Calculated properties

crystal	symmetry	functional	result
rhombohedral Cd₄KSbP₂	R3̄m, rhombohedral	r2SCAN+rVV10	unit cell volume (hexagonal axes) 625.9 Å³; number of formula units Z 3; volume per atom 26.08 Å³
tetragonal Co₂B (dicobalt boride)	I4/mcm, tetragonal	MACE-MPA-0 (machine-learned potential)	cell volume 103.5 Å³; number of formula units Z 4
orthorhombic BaSbO₂I	Cmcm, orthorhombic	r2SCAN	conventional cell volume (20 atoms) 497.6 Å³
Ni4IrPdGe2	P-4m2	HSE06	unit-cell volume (8 atoms) 97.87 Å³; volume per atom 12.23 Å³
trigonal PbSiTeO₆	P312, trigonal	HSE06	unit-cell volume (9 atoms) 117.7 Å³
cubic NiReSb	F4̄3m, cubic	rSCAN	unit cell volume (Z = 4) 199.1 Å³
YMo2Al4	I4/mmm	MACE-MPA-0 (machine-learned potential)	volume of the unit cell 246.2 Å³; number of formula units Z 2
orthorhombic Al₂₀FeY₁₁O₄₈	F222, orthorhombic	r2SCAN	volume of the conventional unit cell 3437 Å³; number of atoms in the cell 320; volume per atom 10.74 Å³